DFT results

We ran r²SCAN on CoNbV [Amm2] and found that its calculated E_gap is 0.00 eV.